monoclinic CuAuAg₄ (space group C2/m, No. 12)
functional: DFT-r2SCAN
avg. distance from Cu to its 12 NNs: 2.848 Å